Compound & Space group & Functional & Result \\
\hline
hexagonal PtCu intermetallic & P-6m2, no. 187 & PW91 & volume of the unit cell 28.21 Å³; number of formula units Z 1 \\
orthorhombic CuBSSe & I2_12_12_1, no. 24 & DFT (PBEsol) & unit cell volume (16 atoms) 241.1 Å³ \\
10H-ZnS & P63mc & r2SCAN meta-GGA & unit cell volume (Z = 10) 391.4 Å³ \\
rhombohedral cadmium hafnium oxide (CdHfO3) & R3c, no. 161 & DFT (PBEsol) & unit cell volume (hexagonal axes) 378.3 Å³; number of formula units Z 6; volume per atom 12.61 Å³ \\
tetragonal lanthanum ruthenium vanadium oxide (La2RuVO6) & P4/mmm, no. 123 & SevenNet-l3i5 (machine-learned potential) & volume of the unit cell (10 atoms) 125.7 Å³ \\
Al2Ir & P4/mmm & vdW-DF-C09 & unit cell volume 51.61 Å³; number of formula units Z 1; volume per atom 17.20 Å³ \\
A-site-ordered perovskite Fe4Cu3SmO12 & - & r2SCAN meta-GGA & volume of the unit cell 389.6 Å³; number of atoms in the cell 40; volume per atom 9.740 Å³ \\
tetragonal titanium zinc antimonide (Ti2ZnSb3) & P-4m2, no. 115 & r2SCAN meta-GGA & unit-cell volume (Z = 1) 121.3 Å³ \\